DFT-PBE predicts that ZrNiB2 (space group Pnma) has a volume of the conventional unit cell (16 atoms) of 168.5 Å³.
DFT (LDA) predicts that orthorhombic Cs₄AlVP₄ (space group I222, #23) has a cell volume V of 618.0 Å³, a number of formula units Z of 2 and a volume per atom of 30.90 Å³.
DFT-PBEsol gives Cu2AlInSeSTe2 (space group P1) a unit cell volume of 195.2 Å³ and a number of formula units Z of 1.
PET-OMAD-S (machine-learned potential) gives tetragonal BaCu₂O₂ (space group I4₁/amd, #141) a unit cell volume (Z = 4) of 322.8 Å³.
DFT-HSE06 gives tetragonal Zr₈Si (space group I4/mmm, #139) a unit cell volume of 390.1 Å³, a number of formula units Z of 2 and a volume per atom of 21.67 Å³.
PET-MAD-S 1.6 (machine-learned potential) gives BaSi2 (space group P6/mmm) a conventional cell volume (Z = 1) of 75.15 Å³.
PET-MAD-S 1.6 (machine-learned potential) gives AuGaTe2 (space group Cm) a unit cell volume of 246.2 Å³ and a number of formula units Z of 2.
r2SCAN+rVV10 predicts that triclinic C₁₁H₁₁NO₄S (space group P1̄, #2) has a unit-cell volume of 528.6 Å³ and a number of formula units Z of 2.